Task: estimate the SevenNet-l3i5 (machine-learned potential) result for orthorhombic Au4 Ba2 Ga4 Hf1 Zr1 (Imm2).
Answer: cell volume 572.2 Å³ and number of formula units Z 2

Task: estimate the PBEsol result for Cu6S4SeTe (P3m1).
Answer: cell volume (12 atoms) 221.7 Å³

Q: What does r2SCAN give for wolframite InTaO4 (P2/c)?
A: The cell volume (12 atoms) is 145.1 Å³ and the volume per atom is 12.09 Å³.

Q: What does r2SCAN give for hexagonal C1 In1 Nb1 Ti1 (P6̄m2)?
A: The cell volume (8 atoms) is 122.4 Å³ and the volume per atom is 15.30 Å³.

Q: What does r²SCAN+U give for monoclinic Fe1 Nb1 O4 (P2/c)?
A: The cell volume is 148.8 Å³ and the number of formula units Z is 2.

Task: estimate the r2SCAN result for zircon-type ScAsO₄ (I4₁/amd).
Answer: cell volume (Z = 4) 276.7 Å³ and volume per atom 11.53 Å³

Q: What does r2SCAN give for monoclinic Cu2 Hf1 S2 Se1 (P2₁/m)?
A: The cell volume is 242.2 Å³ and the number of atoms in the cell is 12.

Task: estimate the PBEsol+D3 result for orthorhombic Cd3 Hg1 Se2 Te2 (Cmm2).
Answer: cell volume 469.1 Å³ and number of atoms in the cell 16

Task: estimate the PET-OMat-S (machine-learned potential) result for hexagonal Ba1 K1 Sb1 (P6̄2m).
Answer: cell volume (9 atoms) 376.0 Å³

Q: What does r²SCAN+rVV10 give for monoclinic Cs6 Ga1 Sb3 (P2₁/m)?
A: The cell volume is 865.8 Å³ and the number of atoms in the cell is 20.

Task: estimate the r²SCAN+rVV10 result for cubic Ba1 O6 Sc1 Sr1 Ti1 (F4̄3m).
Answer: cell volume (40 atoms) 525.0 Å³

Task: estimate the PBEsol result for trigonal Pt1 Se1 Te1 (P3m1).
Answer: cell volume (Z = 1) 65.37 Å³ and volume per atom 21.79 Å³